Task: estimate the r2SCAN meta-GGA result for NdCrGe3 (P63/mmc, no. 194).
Answer: colour CIELAB (L*) 79, colour CIELAB (a*) -2, colour CIELAB (b*) 1 and colour CIELAB (C*) 2

Task: estimate the r2SCAN+rVV10 shifted to the HSE06 gap result for RbAg2PSe3S (Cm).
Answer: calculated onset above band gap 1.03 eV, onset of direct absorption at 10 per μm 3.04 eV, direct absorption at 589 nm 0.00 per μm and efficiency of an ideal solar cell 0.5 μm thick by direct absorption 6.6 %

Task: estimate the r2SCAN meta-GGA result for strontium germanate (C2/c, no. 15).
Answer: electron Frohlich coupling 2.50, electron polaron binding 130 meV, electron polaron mass 0.70 m_e, hole Frohlich coupling 6.89 and mean longitudinal polar phonon 50 meV

Task: estimate the HSE06 hybrid DFT result for Mg2CoF6 (R3).
Answer: calculated least direct gap 5.29 eV

Task: estimate the r2SCAN meta-GGA result for LaCu2GaGe (P4/nmm).
Answer: plasma frequency 4.93 eV, rms Fermi velocity 6.54 ×10⁵ m/s, resistivity times mean free path 14.4 ×10⁻¹⁶ Ω m², lowest plasma frequency 4.30 eV, highest plasma frequency 5.22 eV and resistivity times mean free path along best axis 12.8 ×10⁻¹⁶ Ω m²

Task: estimate the r2SCAN meta-GGA result for Mg4STe3 (Cm, no. 8) (ε_biax = +2% in the (001) plane, all other strains zero).
Answer: lowest optical phonon at the zone centre (negative if imaginary) 48.61 cm⁻¹, mean electronic relative permittivity 4.751 and long-wavelength refractive index (mean over directions) 2.180

Task: estimate the r2SCAN meta-GGA result for Ag2CuSiTe4 (I-42m) (+2% uniaxial strain along [001]).
Answer: volume 28.8 Å³/atom

Task: estimate the r2SCAN+rVV10 shifted to the HSE06 gap result for NaLiBrCl (P63mc, no. 186).
Answer: refractive index at long wavelengths 1.62, electronic permittivity 2.63, refractive index at 589 nm 1.64, birefringence at long wavelengths 0.008, birefringence at 589 nm 0.009 and Abbe number 43

Q: What does r2SCAN meta-GGA give for Pd5ZnIn4 (P4/mmm)?
A: The elastic constant (C11) is 161 GPa, the elastic constant (C12) is 127 GPa, the elastic constant (C13) is 128 GPa, the elastic constant (C33) is 160 GPa, the elastic constant (C44) is 61.0 GPa and the elastic constant (C66) is 60.2 GPa.

Q: What does r2SCAN meta-GGA give for yttrium zirconate (C2/m, no. 12) (absolute temperature 300 K)?
A: The lattice thermal conductivity is 4.4 W/(m K), the isotopically pure lattice thermal conductivity is 4.4 W/(m K), the lattice thermal conductivity in 100 nm grains is 3.2 W/(m K), the lattice thermal diffusivity is 2.2 mm²/s, the isochoric heat capacity is 2.00 MJ/(m³ K) and the heat capacity weighted anharmonic linewidth percent of frequency is 4.0.

Q: What does r2SCAN meta-GGA give for Sc2RhPd (P4/mmm)?
A: The shear modulus is 43.5 GPa, the Young's modulus is 118 GPa, the Poisson ratio is 0.35, the density is 7.22 g/cm³, the hydrostatic bulk modulus is 134 GPa and the universal anisotropy index is 0.16.

Task: estimate the r2SCAN with HSE06 band edges result for the point defect V_{Cl} in Ba2Ho(BO3)2Cl (P21/m, no. 11).
Answer: zero phonon line (hole capture at charge 0) 4.07 eV, relaxation energy (hole capture at charge 0) 0.96 eV, mean phonon energy (hole capture at charge 0) 35 meV, lower bound on the Huang Rhys factor (hole capture at charge 0) 27.5, classical barrier to nonradiative capture (hole capture at charge 0) 2.54 eV and emission peak if radiative (hole capture at charge 0) 3.12 eV